crystal & space group & theory & cell volume V (36 atoms) [Å³] \\
\hline
LiCu$_{2}$MgAlTe$_{4}$ & Pnma & DFT-r2SCAN & 930.2 \\